First-principles data

Crystal & Symmetry & Theory & Result \\
\hline
CsCl-type TlI & No. 221 & DFT (r2SCAN) & cell volume V 76.52 Å³; number of formula units Z 1; volume per atom 38.26 Å³ \\
Na$_{4}$Zn$_{4}$AsPSb$_{2}$ & No. 107 & SevenNet-l3i5 (machine-learned potential) & unit cell volume 538.7 Å³; number of formula units Z 2 \\
Pt2B & P63/mmc & B3LYP & volume of the unit cell 80.04 Å³; number of formula units Z 2; volume per atom 13.34 Å³ \\
SrZnAsI & No. 166 & PET-OMat-S+D3(BJ) (machine-learned potential) & volume of the unit cell (hexagonal axes, Z = 6) 700.1 Å³; volume per atom 29.17 Å³ \\
La$_{3}$NiRh$_{2}$P$_{3}$ & No. 194 & DFT (r2SCAN) & cell volume 363.1 Å³; number of atoms in the cell 18 \\
Li$_{5}$AsS$_{4}$Br$_{2}$ & No. 38 & r2SCAN+rVV10 & unit-cell volume 482.2 Å³; number of formula units Z 2 \\
CsTlZrF$_{6}$ & No. 149 & BEEF-vdW & conventional cell volume 224.5 Å³; number of formula units Z 1 \\
Fr$_{2}$CrVS$_{4}$ & No. 70 & r2SCAN+rVV10 & unit cell volume (Z = 8) 1972 Å³ \\